Calculated properties

compound	symmetry	functional	result
Cu2GaAlO4	C2/m, monoclinic	PBEsol	unit-cell volume 166.6 Å³; number of formula units Z 2
Ba2SrSi	Pnma	r2SCAN	unit-cell volume (Z = 4) 705.0 Å³
keatite (SiO2)	-	PBEsol	unit cell volume 517.7 Å³; number of formula units Z 12
La4TaN5	I4, tetragonal	r2SCAN	volume of the conventional unit cell (20 atoms) 336.2 Å³
AuAlWO6	C2/m	r2SCAN	cell volume (Z = 4) 460.1 Å³
ZrSb3	Pmc21	r²SCAN+D4	unit cell volume (Z = 6) 614.4 Å³
Be2CON2	Cmc21, orthorhombic	r²SCAN+rVV10	unit cell volume 151.9 Å³; number of formula units Z 4
NiCu	Cmmm, orthorhombic	MACE-MPA-0 (machine-learned potential)	volume of the unit cell 45.86 Å³; number of formula units Z 2
NaSCN	R3m, rhombohedral	r2SCAN	unit cell volume (hexagonal axes, 12 atoms) 235.2 Å³
Fr2SnPoS2	C2/m, monoclinic	r²SCAN+rVV10	unit cell volume (Z = 4) 983.5 Å³
NaCl-type LaSb	-	optB88-vdW	conventional cell volume (8 atoms) 279.4 Å³
RbLiWO4	I-4, tetragonal	r²SCAN+D3(BJ)	unit-cell volume (Z = 2) 254.2 Å³
ReIr2	Cmcm, orthorhombic	r2SCAN	volume of the conventional unit cell 171.0 Å³; number of atoms in the cell 12
AlTi4Se8	F-43m, cubic	r2SCAN	unit cell volume (52 atoms) 1155 Å³; volume per atom 22.21 Å³
YCuHfS4	Imma, orthorhombic	r2SCAN	unit cell volume (Z = 4) 602.6 Å³; volume per atom 21.52 Å³
CdHgSeTe	P3m1, trigonal	PBEsol	unit cell volume 125.6 Å³; number of formula units Z 1; volume per atom 31.39 Å³
KTlAg6Se4	Cm, monoclinic	r2SCAN	volume of the unit cell (Z = 2) 577.9 Å³
MgTiRhIn	F-43m, cubic	r2SCAN	unit-cell volume 265.9 Å³; number of atoms in the cell 16
Hf2VNi	P4/mmm	PBEsol	cell volume (4 atoms) 64.58 Å³
SrBi7V8O32	P1	r2SCAN	volume of the conventional unit cell (96 atoms) 1284 Å³
LaScPt2Zn	I-4m2	rMS-RPBEl	cell volume 208.6 Å³; number of formula units Z 2
La3RhSe2	I4/mmm, tetragonal	PBEsol	conventional cell volume (Z = 2) 322.6 Å³
Ba6AsP2O	P21/c, monoclinic	r²SCAN+rVV10	cell volume (Z = 2) 677.6 Å³
NaAlTe2	I4/mcm, tetragonal	SCAN	cell volume 464.5 Å³; number of formula units Z 4